Simulation summary

Q: What does DFT-r2SCAN give for Mg2Zr [P63/mmc]?
A: The mass per unit volume is 3.50 g/cm³, the energy of cohesion is 2.96 eV per atom and the DOS at E_F is 0.66 per eV per atom.

Q: What does r2SCAN+rVV10 give for CsRbTl2I6 [#225]?
A: The mass per unit volume is 5.01 g/cm³, the energy above the convex hull of competing phases is 72 meV atom⁻¹, the energy of cohesion is 2.45 eV per atom and the DOS at E_F is 0.26 per eV per atom.

Q: What does DFT-r2SCAN give for NpTcB4 [#55]?
A: The mass per unit volume is 10.06 g/cm³, the energy of cohesion is 6.52 eV per atom and the DOS at E_F is 0.31 per eV per atom.

Task: estimate the r2SCAN+U result for CrWF6 [R-3].
Answer: mass per unit volume 5.62 g/cm³ and energy above the convex hull of competing phases -9 meV atom⁻¹